crystal, symmetry, functional, nearest neighbours (Mo–O) [Å], nearest neighbours (Ag–O) [Å], nearest neighbours (Ba–O) [Å]
monoclinic MoAgBa₂O₆, C2/m, r2SCAN, 1.91, 2.11, 2.75